Simulation summary

When CsRb2UF6 in R3, no. 146 is calculated with r2SCAN+U, the effective mass of conduction electrons within the a–b plane is 0.60 m0 and the electron effective mass along [001] is 0.55 m0.